crystal & space group & case & method & result \\
\hline
Cd2(AsO4)F & C2/c & - & r2SCAN & energy above hull (E_hull) 0.0 meV per atom; cohesive energy of the solid 3.82 eV atom⁻¹; volumetric mass density 5.59 g/cc \\
AgCu4NiSn2 & Pmm2 & -3% uniaxial strain parallel to [010] & MACE-MPA-0 (machine-learned potential) & atomic volume 14.8 Å³ per atom \\
Ge2SSe3 & P-1 & - & r²SCAN+rVV10 & E_form -0.21 eV atom⁻¹ \\
MoNi2Ir & Pnma & - & r2SCAN & shortest Ni–Ni bond length 2.54 angstrom; minimum molybdenum–nickel bond distance d_min 2.55 angstrom; minimum nickel–iridium bond distance d_min 2.58 angstrom \\
CaSnO3 & Pnma & - & HSE06 & net magnetization 0.00 μB per atom \\
La4ZnTe3 & Cmmm & - & HSE06 & computed energy band gap 0.00 eV \\
CsHS2O7 & P-1 & (001) surface, 8.6 Å film & HSE06 & slab thickness between the outermost nuclei 7.970 angstrom; minimum atomic pair distance r_min 1.019 angstrom \\
Pt7Ga & Fm-3m & - & r2SCAN & incompressibility 255 GPa \\
Sc3PTe2 & I4/mmm & constrained to the In3PTe2 lattice & HSE06 & lowest optical phonon frequency at Γ (imaginary shown as negative) 48.24 1/cm \\
RbKBa2P2 & P-4m2 & - & AM05 & atomic volume 37.3 Å³ per atom \\
La5Mg4Cu & P4/mmm & - & r2SCAN & Cu-site Vzz -1.03 ×10²¹ V/m²; EFG asymmetry parameter η at the Cu site 0.00; Cu quadrupolar coupling magnitude 5.46 MHz; max. NQR freq. (Cu) 2.73 MHz \\
LaY3Sc4O12 & Pm & - & HSE06 & electronic contribution to the dielectric constant 4.13; refractive index 2.03; birefringence 0.046; sub-gap reflectivity R 0.116; electronic polarizability αe 30.6 Å³ per formula unit \\
Y5RuRh2 & Pbam & - & r2SCAN & reflectance (λ = 450 nm) 54 %; reflectance (λ = 550 nm) 52 %; reflectance (λ = 633 nm) 52 %; reflectance (λ = 650 nm) 52 % \\
Pt3Cu4Zn & Immm & - & r2SCAN & imaginary part of the dielectric constant due to interband transitions at 3 eV 11; imaginary part of the dielectric constant due to interband transitions at 5 eV 5.3 \\
Sn2AsS & R-3m & -1.2% uniaxial strain parallel to [11-20] & PBEsol & lattice parameter c 20.01 angstrom; volumetric mass density 6.152 g/cc; average nearest-neighbor distance 2.843 angstrom; shortest Sn nearest-neighbour distance 2.837 angstrom; longest Sn–neighbour distance in the first coordination sphere 2.883 angstrom; mean transverse normal strain 0.470 % \\
C10H24BrN2NaO5 & C2 & - & r2SCAN & powder d_eff 0.27 pm/V; d_max for E(2ω) ∥ E(ω) 0.42 pm/V; Miller's ratio 0.080 pm/V \\